Nb5ZnSn3 [P63/mcm] by r²SCAN => optical absorption per unit volume of a small spherical particle in water between 400 and 700 nm 15 μm²/μm³, optical absorption per unit volume of a small spherical particle in water between 700 and 1350 nm 5.2 μm²/μm³
TaMn2Ba4SbO11F [Cmc21] by r²SCAN => largest atomic magnetic moment 3.88 Bohr magnetons, spontaneous magnetization 0.00 T, energy gain of the FM state over the most stable alternative spin configuration -12 meV per magnetic atom
Rb2Sr2TiNb2O10 [Ccc2] by r²SCAN => elastic shear modulus 43 GPa, elastic modulus 109 GPa
NaCl-type InTe(110)/orthorhombic KAuO2(011) stack by r2SCAN+rVV10 (remark: this method failed a lab check: work of separation) => interface separation energy 0.420 J/m²
AlIn3Sc4(100) [P4/mmm], 4 Sc termination above In3Al and, on the other side, In3Al termination above 4 Sc by r²SCAN => mean surface energy γ 1.43 J/m², isotropic part of the mean tensile surface stress 0.7 N/m
Ti8BaO16 [I-4] by r2SCAN+U => compression modulus 140 GPa
ScHf2Pt9 [P4/mmm] by r²SCAN => bare Drude plasma energy 3.38 eV, solar absorptance of an opaque sample 46 %, daylight transmittance of a 10 nm film 14 %, hyperbolic bandwidth 0.00 eV, average imaginary part of the interband relative permittivity (800–2500 nm) 15
HgAg2SiS4 [Pmn21], Ag vacancy, growth conditions giving the lowest defect formation energy by r2SCAN with HSE06 band edges => energy of formation for net charge +1 with the electron chemical potential at the VBM 0.81 eV, energy of formation for net charge 0 with the electron chemical potential at the VBM 0.86 eV, energy of formation for net charge -1 with the electron chemical potential at the VBM 0.93 eV